Computed values

We ran the RPA on two polymorphs on α-Zn2V2O7 (C2/c, #15) and found that its correction by the RPA to the energy above the start is 0.0 meV per atom and its energy above the start by the RPA is 0.0 meV per atom.